First-principles data

rhombohedral TiO3 (space group R-3m) was studied in MS-PBEl (remark: doubtful: the run may have ended in a false, metastable or unconverged electronic or spin state), where its total spin moment equals 0.00 μB/formula unit.
tetragonal TiCoGa4Ge (space group P4/mmm) was studied in DFT-PBE, where its magnetic moment equals 0.00 μB/formula unit.
Within r2SCAN+rVV10, Zn3BeTe4 (space group P-43m) is found to have a net magnetic moment per formula unit of 0.00 μB.
Within HSEsol, VSnSe4 (space group P2/m) is found to have a net moment per formula unit of 0.00 μB.
Within DFT-r2SCAN, orthorhombic strontium zinc oxide (space group Pnma) is found to have a total spin moment per formula unit of 0.00 μB.
KBa2ReO6 (space group P21/c) was studied in DFT-r2SCAN, where its net magnetic moment per formula unit equals 0.00 μB.
Within r2SCANh, BaPdSe2 (space group Cmcm) is found to have a magnetic moment per formula unit of 0.00 μB.
Within DFT-HSE06, tetragonal Ba2OTe (space group P4/nmm) is found to have a magnetic moment of 0.00 μB/formula unit.
tetragonal Ba3MgON2 (space group P4/mmm) was studied in DFT-r2SCAN, where its net moment per formula unit equals 0.00 μB.
Within r2SCAN+rVV10, CsVOF4 (space group P21/c) is found to have a net magnetic moment of 0.00 μB/formula unit.
Within DFT-r2SCAN, K2GeSe3 (space group P-1) is found to have a total spin moment per formula unit of 0.00 μB.
monoclinic Ca2PuRu2 (space group C2/c) was studied in DFT-r2SCAN, where its total spin moment equals 3.87 μB/formula unit.
trigonal CoAuAgSn2 (space group P3m1) was studied in DFT (LDA), where its magnetic moment per formula unit equals 0.00 μB.
Within DFT-PBE, shandite-type Ni3Tl2S2 is found to have a total spin moment of 0.00 μB/formula unit.
Within DFT-r2SCAN, tetragonal ScWTcOs (space group P4/nmm) is found to have a total spin moment of 0.00 μB/formula unit.
tetragonal La2MnAl8 (space group P4/mmm) was studied in DFT-PBE (remark: another spin order may be lower), where its magnetic moment equals 1.53 μB/formula unit.
orthorhombic zinc sulfide (space group Pbam) was studied in DFT-r2SCAN, where its total spin moment per formula unit equals 0.00 μB.
Within DFT-HSE06, KSnO(AsO4) (space group Pna21) is found to have a total spin moment of 0.00 μB per formula unit.
Within r2SCAN+rVV10, tetragonal LiMgAlAs2 (space group P-4m2) is found to have a total spin moment of 0.00 μB/formula unit.
Within PBEsol+SOC, rutile vanadium dioxide is found to have a net moment of 1.00 μB/formula unit.
Fe4GaAlSn2 (space group Pmmm) was studied in PBEsol+SOC (remark: another spin order may be lower), where its net moment per formula unit equals 0.61 μB.
Within r2SCAN+rVV10, scheelite zirconium germanate is found to have a magnetic moment of 0.00 μB per formula unit.
orthorhombic Ti2Ag (space group Cmmm) was studied in DFT (LDA), where its total magnetic moment equals 0.00 μB/formula unit.
rhombohedral Y2Rh3Ge (space group R-3m) was studied in DFT-r2SCAN, where its magnetic moment per formula unit equals 0.00 μB.
rhombohedral Ag3BiTe3 (space group R-3) was studied in r2SCAN+rVV10, where its total magnetic moment per formula unit equals 0.00 μB.
Na4(OCN)I3 (space group Pnma) was studied in DFT-r2SCAN, where its magnetic moment per formula unit equals 0.00 μB.
HoThAl4 (space group Immm) was studied in DFT-r2SCAN (remark: 4f moments left out), where its magnetic moment equals 0.00 μB/formula unit.
Within DFT-r2SCAN, orthorhombic MnGeS3 (space group Cmcm) (remark: another spin order may be lower) is found to have a total magnetic moment of 3.59 μB per formula unit.
Cr3Co (space group Pm-3n) was studied in DFT-HSE06, where its magnetic moment equals 2.95 μB/formula unit.
Within DFT-HSE06, monoclinic ferric oxide (space group C2/m) is found to have a net magnetic moment of 0.00 μB/formula unit.
orthorhombic Sc2Nb3Si3 (space group Amm2) was studied in DFT-r2SCAN, where its magnetic moment per formula unit equals 0.00 μB.
Within DFT-r2SCAN, wolframite-type nickel tungstate is found to have a net magnetic moment per formula unit of 0.00 μB.